Computed values

According to revTPSS, BeB₂C₂ (space group Pnnm, #58) has a cell volume V of 73.88 Å³ and a number of atoms in the cell of 10.
According to GGA-PBEsol, Pt₂CuAl₃ (space group P3̄m1, #164) has a unit cell volume (Z = 1) of 83.19 Å³.
At the r²SCAN level, In₂B₂As₃Bi (space group Fmm2, #42) shows a unit cell volume of 714.3 Å³ and a number of formula units Z of 4.
At the GGA-PBEsol level, NpCuS₂ (space group P2₁/c, #14) shows a unit cell volume (16 atoms) of 280.0 Å³ and a volume per atom of 17.50 Å³.
According to GGA-PBEsol, RbLuSe₂ (space group R3̄m, #166) has a cell volume V (hexagonal axes) of 342.6 Å³, a number of formula units Z of 3 and a volume per atom of 28.55 Å³.
At the HISS level, Mg₂PtSi (space group P6₃/mmc, #194) shows a conventional cell volume (8 atoms) of 133.3 Å³ and a volume per atom of 16.67 Å³.
At the GGA-PBEsol level, CeNi₂Cu₃ (space group P6/mmm, #191) shows a conventional cell volume of 82.98 Å³ and a number of formula units Z of 1.
According to r²SCAN, Pd₃Cd₂In₂ (space group R3̄m, #166) has a unit cell volume (hexagonal axes, Z = 3) of 396.1 Å³ and a volume per atom of 18.86 Å³.
At the GGA-PBEsol level, V₂SbS (space group R3m, #160) shows a volume of the conventional unit cell (hexagonal axes) of 189.9 Å³ and a number of atoms in the cell of 12.
At the GGA-PBE level, SrBe₃O₄ (space group P6̄2c, #190) shows a unit cell volume (16 atoms) of 166.4 Å³.
According to r²SCAN+U, Nd8YCr7O24 (space group P-1) has a unit-cell volume (40 atoms) of 480.0 Å³.
At the r²SCAN level, CaRhSi (space group P4/nmm, #129) shows a volume of the unit cell of 117.3 Å³, a number of formula units Z of 2 and a volume per atom of 19.55 Å³.